{"compound": "monoclinic Na2TlPaTe4", "space_group": "P2/m", "method": "r2SCAN+rVV10", "CBM effective mass [mₑ]": 11.00}
{"compound": "tetragonal BaNiCuSb2", "space_group": "I-4m2", "method": "r2SCAN meta-GGA", "absolute value of the nuclear quadrupole coupling constant of nickel [MHz]": 1.04, "highest Ni NQR frequency [MHz]": 0.518, "copper electric field gradient (V_zz) [×10²¹ V/m²]": -0.27, "asymmetry parameter η of the Cu EFG tensor": 0.00, "absolute value of the nuclear quadrupole coupling constant of copper [MHz]": 1.43, "highest Cu NQR frequency [MHz]": 0.714}